DFT results

HSE06 + spin-orbit coupling predicts that hole carriers in Ca3P4 in Fdd2, #43 has a maximum power factor divided by relaxation time at 300 K of 15 ×10¹⁰ W/(m K² s), a maximum power factor divided by relaxation time at 600 K of 25 ×10¹⁰ W/(m K² s) and a maximum power factor divided by relaxation time at 900 K of 34 ×10¹⁰ W/(m K² s).